First-principles data

Within optB88-vdW, K3 S1 Sc3 Se2 Te3 (space group Cm) is found to have a unit-cell volume of 683.2 Å³ and a number of formula units Z of 2.

Ag1 Bi1 Ca2 Te4 (space group P2/m) was studied in r2SCAN+rVV10, where its unit cell volume (8 atoms) equals 247.4 Å³.

Fe8 Ni1 Pt1 (space group P3m1) was studied in EAM (force field), where its volume of the conventional unit cell equals 119.7 Å³ and its number of atoms in the cell equals 10.

Within PET-MAD-S 1.6 (machine-learned potential), AuSn (space group Pnma) is found to have a unit cell volume (Z = 4) of 178.1 Å³.

Within r²SCAN, In1 N5 Sc2 Y2 (space group R3m) is found to have a cell volume (hexagonal axes, 30 atoms) of 389.1 Å³.

Within r²SCAN, Mg3 O6 W1 (space group R3̄) is found to have a cell volume (hexagonal axes) of 652.5 Å³ and a number of formula units Z of 6.

Sn1 Ti1 (space group P6₃/mmc) was studied in r²SCAN, where its unit cell volume equals 107.8 Å³, its number of formula units Z equals 2 and its volume per atom equals 26.95 Å³.

Within LDA, C2 Co1 N2 S2 (space group C2/m) (remark: doubtful) is found to have a unit-cell volume (14 atoms) of 191.6 Å³.

ordered AlP₀.₅As₀.₅ (space group P4̄m2) was studied in GFN1-xTB (tight binding), where its unit cell volume equals 85.79 Å³, its number of atoms in the cell equals 4 and its volume per atom equals 21.45 Å³.

Within r²SCAN, C1 Si8 Sn1 (space group Cm) is found to have a cell volume (20 atoms) of 381.5 Å³ and a volume per atom of 19.07 Å³.

Ni6 Y3 Zn5 (space group Immm) was studied in r²SCAN, where its volume of the unit cell (28 atoms) equals 434.0 Å³.

Within PET-MAD-S 1.6 (machine-learned potential), Bi1 O6 Sb1 Sr2 (space group R3̄) is found to have a cell volume V (hexagonal axes, Z = 3) of 445.0 Å³.

Within r²SCAN, mullite-type Bi₂Ga₄O₉ is found to have a cell volume V (30 atoms) of 390.9 Å³ and a volume per atom of 13.03 Å³.

Within HSEsol, Ag1 Cl4 Cs2 (space group I4/mmm) is found to have a unit cell volume of 445.3 Å³ and a number of formula units Z of 2.

Within GGA-PBEsol, Ba2 Se1 Te1 (space group P4/mmm) is found to have a cell volume of 154.5 Å³, a number of formula units Z of 1 and a volume per atom of 38.63 Å³.

Within r²SCAN, MgOsO4 (space group Cmmm) is found to have a volume of the unit cell (12 atoms) of 129.9 Å³.